DFT results

YInO3 (yttrium indium oxide) (space group P6_3cm, hexagonal)
functional: r2SCAN
phonon entropy at 50 K: 6.0 J/(mol K)
phonon entropy at 100 K: 24.5 J/(mol K)
phonon entropy at 200 K: 67.0 J/(mol K)
phonon entropy at 298 K: 103.0 J/(mol K)
phonon entropy at 600 K: 180.5 J/(mol K)
phonon entropy at 1000 K: 241.5 J/(mol K)

B2AsP (space group P-4m2, tetragonal)
functional: r2SCAN
softest optical mode frequency at q = 0 (negative if unstable): 261.0 cm⁻¹
mean linear thermal expansivity at 300 K: 3.471 ppm/°C
linear thermal expansion coefficient perpendicular to the c axis at 300 K: 3.407 ppm/°C
linear thermal expansion coefficient parallel to the c axis at 300 K: 3.599 ppm/°C
Grüneisen coefficient at a temperature of 300 K: 0.783
Cp (300 K): 63.36 J/(mol K)

ScNbCo4 (space group F-43m, cubic), biaxial ε_∥ = -1%, (110) plane
functional: PBEsol+DMFT
Sommerfeld coefficient γ: 23.976 mJ/(mol K²)

TiWS2Te2 (space group P-6m2, hexagonal), uniaxial strain ∥ [11-20]: -1%
functional: PBEsol+DMFT
Sommerfeld coefficient γ: 6.408 mJ/(mol K²)

Y12Co6Te (space group Im-3, cubic)
functional: r2SCAN
E above hull: 31 meV per atom
cohesive energy E_c: 4.43 eV per atom
total density of states (TDOS) at E_F: 0.57 per eV per atom
unrenormalised electronic heat capacity coefficient: 25.7 mJ/(mol K²)
mass density: 5.54 g cm⁻³
SOC-corrected formation energy: -0.214 eV per atom

BaLaAg2 (space group Pmn21)
functional: r2SCAN
E above hull: 33 meV per atom
cohesive energy E_c: 3.16 eV per atom
total density of states (TDOS) at E_F: 0.90 per eV per atom
unrenormalised electronic heat capacity coefficient: 8.48 mJ/(mol K²)
mass density: 6.38 g cm⁻³

Tl2CuCl2Br2 (space group I4/mmm, tetragonal), biaxial ε_∥ = +2%, (110) plane
functional: PBEsol+DMFT
Sommerfeld coefficient γ: 16.478 mJ/(mol K²)

Ga2TeSe2 (space group I4_1md, tetragonal)
functional: r2SCAN, harmonic, at constant volume
harmonic heat capacity C_V at 298 K (r2SCAN): 118.0 J/(mol K)